Calculated properties

- SrMgPdGe2 in #119: DFT (r2SCAN) electron-phonon resistivity at 300 K 17.0 micro-ohm cm
- K2NiF4-type Sr2TiO4: DFT (r2SCAN) lattice parameter a 3.894 Å, c-axis lattice parameter 12.61 Å, crystal density 4.985 g/cc, average nearest-neighbor distance 2.113 Å, shortest center-to-vertex distance in the Ti coordination polyhedron 1.947 Å, longest Ti–neighbour distance in the first coordination sphere 1.991 Å; vs experimental value: a = 3.879, c = 12.593 Å (tetragonal layered perovskite, powder, from SrCO3 + TiO2, annealed 1100 C, X-ray diffraction), density 4.7 g/cm³
- Al0.6B0.4O1.09N0.27 on top of 4H-SiC: r²SCAN with hybrid band edges (remark: a learned potential made the glass) hole barrier height 2.223 eV
- YAsOSe2 in #129: r²SCAN+rVV10 shifted to the HSE06 gap limiting efficiency of a 0.5-micrometre-thick solar cell based on the direct absorption spectrum 4.0 %
- Ca5PtAg2 in #55: DFT (r2SCAN) worst-axis ρ_0λ 30.0 ×10⁻¹⁶ Ω m²
- Y2Sc2AlN5 in #160, under uniaxial strain of -2% in the [1-100] direction: DFT (r2SCAN) E_strain 4.517 meV/atom, stress along the uniaxial loading direction (positive for tension) -6.140 GPa
- cubic HoTl(100) deposited on cubic SrO(100): r²SCAN+rVV10 with HSE06 band edges (remark: this method failed a lab check: a barrier's change between two metals on one substrate; 4f levels left out) Schottky barrier Φ_n -0.214 eV, Schottky barrier Φ_p 4.99 eV
- PtAuBi4 in #14: r²SCAN+rVV10 D(E_F) with spin-orbit interaction 0.45 per eV per atom